Computed values

| Formula | Symmetry | System | Theory | Remark | E_form at the VBM (q = 0) [eV] | E_form at the VBM (q = -1) [eV] |
|---|---|---|---|---|---|---|
| CuSCN | P6_3mc, hexagonal | F(S), chemical potentials set by the host's decomposition products | r2SCAN with HSE06 band edges | further charges may be stable | 0.65 | 1.87 |